Calculations on Br6Cs2IrTl [Fm-3m] (element: Cs) with r2SCAN, harmonic yield a ratio of the lowest phonon gap's upper edge to its lower (1 if there is no gap) by r2SCAN of 1.09, a zero-point energy by r2SCAN of 16.1 meV per atom, a vibrational entropy at 298 K by r2SCAN of 540 J/(mol K), a mean frequency of Cs's vibrations by r2SCAN of 38 cm⁻¹, a mean force constant of Cs by r2SCAN of 12 N/m and a root-mean-square displacement of Cs along one axis at 0 K by r2SCAN of 0.0597 Å.

With a learned potential, harmonic, on a structure that the potential relaxed and DFT didn't, we obtain for Ir2BeZn [Fm-3m] (element: Zn) a ratio of the lowest phonon gap's upper edge to its lower (1 if there is no gap) by a learned potential of 1.52, a zero-point energy by a learned potential of 38.4 meV per atom, a vibrational entropy at 298 K by a learned potential of 122.0 J/(mol K), a mean frequency of Zn's vibrations by a learned potential of 237 cm⁻¹ and a root-mean-square displacement of Zn along one axis at 298 K by a learned potential of 0.071 Å.

Calculations on ErMgGa3 [Imma] with PBEsol, harmonic, at constant volume yield a harmonic heat capacity at 298 K by PBEsol of 119.0 J/(mol K).

With r2SCAN, quasi-harmonic to first order, at constant pressure, we obtain for Ti2BN [Cmcm] a heat capacity at constant pressure at 300 K by r2SCAN of 72.4 J/(mol K).

Calculations on Mo2NbTi [Fm-3m] with DFT-PBEsol yield a lowest optical phonon at the zone centre (negative if imaginary) of 181.2 cm⁻¹, a mean linear thermal expansion coefficient at 300 K of 6.887 10⁻⁶/K, a mean Grüneisen parameter at 300 K of 1.711, a heat capacity at constant pressure at 300 K of 97.00 J/(mol K) and an entropy at 298.15 K of 122.08 J/(mol K).

Calculations on Br3Cl2Ho5O5 [P4/n] with a learned potential, harmonic, at constant volume, on a structure that the potential relaxed and DFT didn't yield a harmonic heat capacity at 298 K by a learned potential of 322 J/(mol K).

With DFT-PBEsol, we obtain for Na2O [Fm-3m] a mean linear thermal expansion coefficient at 300 K of 26.48 10⁻⁶/K, a mean Grüneisen parameter at 300 K of 1.474, a heat capacity at constant pressure at 300 K of 69.18 J/(mol K) and an entropy at 298.15 K of 74.85 J/(mol K). In the lab, it shows a heat capacity of 68.2 J/(mol K) (C1 type, 298 K) and a standard entropy of 72.8 J/(mol K) (298 K).

With PBEsol+DMFT at 600 K with a fixed double counting, we obtain for Ni4As3Se5 [R3] a magnetic ions' share of the states at the poorer edge of the gap by DMFT, taken as 0 if there is no gap or a wide band sets it of 0.0 % and an electronic heat capacity coefficient by DMFT of 18 mJ/(mol K²).

With PBEsol, harmonic, we obtain for Al2Ba3La2O11 [I4/mmm] a ratio of the lowest phonon gap's upper edge to its lower (1 if there is no gap) by PBEsol of 1.29, a zero-point energy by PBEsol of 56.5 meV per atom and a vibrational entropy at 298 K by PBEsol of 427 J/(mol K).

Calculations on CoNiSb2 [P-3m1] (element: Sb) with r2SCAN, harmonic yield a ratio of the lowest phonon gap's upper edge to its lower (1 if there is no gap) by r2SCAN of 1, a zero-point energy by r2SCAN of 29.9 meV per atom, a vibrational entropy at 298 K by r2SCAN of 134.4 J/(mol K), a mean frequency of Sb's vibrations by r2SCAN of 136 cm⁻¹, a mean force constant of Sb by r2SCAN of 147 N/m and a root-mean-square displacement of Sb along one axis at 0 K by r2SCAN of 0.0338 Å.

With r2SCAN, harmonic, at constant volume, we obtain for BBeZr [P63/mmc] a harmonic heat capacity at 298 K by r2SCAN of 53.4 J/(mol K).

Calculations on AgLiMg2 [Fm-3m] (element: Ag) with PBEsol, harmonic yield a ratio of the lowest phonon gap's upper edge to its lower (1 if there is no gap) by PBEsol of 1.39, a zero-point energy by PBEsol of 36.0 meV per atom, a vibrational entropy at 298 K by PBEsol of 125.2 J/(mol K), a mean frequency of Ag's vibrations by PBEsol of 86 cm⁻¹, a mean force constant of Ag by PBEsol of 55 N/m and a root-mean-square displacement of Ag along one axis at 0 K by PBEsol of 0.0452 Å.

With a learned potential, quasi-harmonic to first order, at constant pressure, on a structure that the potential relaxed and DFT didn't, we obtain for KPb2TbTl4 [I4/mmm] a heat capacity at constant pressure at 300 K by a learned potential of 207.2 J/(mol K).

Calculations on GaGe2Sb [R3m] with PBEsol, quasi-harmonic to first order, at constant pressure, with the electrons' part, if any yield a heat capacity at constant pressure at 300 K by PBEsol of 94.8 J/(mol K).

With PET-OMAD, anharmonic (SCPH), at 300 K, on a structure that the potential relaxed and DFT didn't, we obtain for GeSY2 [R-3m] (temperature: 300) a volume at 300 K by SCPH in a learned potential of 22.84 Å³ per atom and a vibrational entropy at 300 K by SCPH in a learned potential of 126.4 J/(mol K).

Calculations on LiCm2HO3 [Immm] with PBEsol, harmonic yield a vibrational entropy at 298 K by PBEsol of 2.61 k_B per atom, a lowest phonon among the waves that double the cell (negative if imaginary) by PBEsol of 50 cm⁻¹, a highest phonon at Γ without the LO shift by PBEsol of 1492 cm⁻¹, a mean phonon frequency by PBEsol of 399 cm⁻¹, a zero-point energy by PBEsol of 74.2 meV per atom and a ratio of the lowest phonon gap's upper edge to its lower (1 if there is no gap) by PBEsol of 1.12.

With PET-OMAD-S (machine-learned potential), we obtain for MoP (molybdenum monophosphide) [P-6m2] (pressure: 6 GPa) an entropy at 298.15 K of 40.16 J/(mol K).

With DFT-PBEsol, we obtain for NaCl (common salt) a mean linear thermal expansion coefficient at 300 K of 38.43 10⁻⁶/K, a mean Grüneisen parameter at 300 K of 1.657, a heat capacity at constant pressure at 300 K of 50.58 J/(mol K) and an entropy at 298.15 K of 71.94 J/(mol K). In experiments on it, the linear thermal expansion coefficient is 39.5 10⁻⁶/K (283 K), the Grüneisen parameter is 1.58 (high-temperature limit, thermal expansivity), the heat capacity is 50 J/(mol K) (298 K) and the standard entropy is 71.97 J/(mol K) (298 K).

Calculations on B1 calcium monosulfide (CaS) with PET-OMAD-S (machine-learned potential) yield a mean linear thermal expansion coefficient at 300 K of 12.22 10⁻⁶/K, a mean Grüneisen parameter at 300 K of 1.297, a heat capacity at constant pressure at 300 K of 46.78 J/(mol K) and an entropy at 298.15 K of 56.82 J/(mol K). Experiment gives it a linear thermal expansion coefficient of 17 10⁻⁶/K (rock salt, 298 K), a heat capacity of 47.4 J/(mol K) (single crystal, 298 K) and a standard entropy of 56.5 J/(mol K) (B1, 298 K).

Calculations on rock-salt tin antimonide (SnSb) [Fm-3m] with DFT-PBEsol yield a mean linear thermal expansion coefficient at 300 K of 16.56 10⁻⁶/K, a mean Grüneisen parameter at 300 K of 2.020, a heat capacity at constant pressure at 300 K of 51.20 J/(mol K) and an entropy at 298.15 K of 95.96 J/(mol K). In experiments on SnSb (phase not stated), the linear thermal expansion coefficient is 15.8 10⁻⁶/K (298 K).

With DFT-PBEsol, we obtain for B2 ruthenium monoaluminide (RuAl) [Pm-3m] a mean linear thermal expansion coefficient at 300 K of 7.866 10⁻⁶/K, a mean Grüneisen parameter at 300 K of 1.829, a heat capacity at constant pressure at 300 K of 45.86 J/(mol K) and an entropy at 298.15 K of 51.34 J/(mol K).

With PBEsol, quasi-harmonic to first order, at constant pressure, we obtain for cinnabar mercury(II) telluride (HgTe) a heat capacity at constant pressure at 300 K by PBEsol of 50.8 J/(mol K). Experimentally, HgTe (F-43m) has a heat capacity of 13.097 cal/(mol K) (298 K).

Calculations on MgSe3Si [R-3] with DFT-PBEsol yield a lowest optical phonon at the zone centre (negative if imaginary) of 100.3 cm⁻¹, a mean linear thermal expansion coefficient at 300 K of 11.58 10⁻⁶/K, a mean Grüneisen parameter at 300 K of 1.278, a heat capacity at constant pressure at 300 K of 116.65 J/(mol K) and an entropy at 298.15 K of 155.75 J/(mol K).

With PET-MAD, harmonic (on a structure that the potential relaxed and DFT didn't), we obtain for AuLaPd2Pt2 [Cmmm] (element: La) a ratio of the lowest phonon gap's upper edge to its lower (1 if there is no gap) by a learned potential of 1, a zero-point energy by a learned potential of 19.7 meV per atom, a vibrational entropy at 298 K by a learned potential of 273.0 J/(mol K), a harmonic heat capacity at 298 K by a learned potential of 145.8 J/(mol K), a mean frequency of La's vibrations by a learned potential of 80 cm⁻¹ and a root-mean-square displacement of La along one axis at 298 K by a learned potential of 0.108 Å.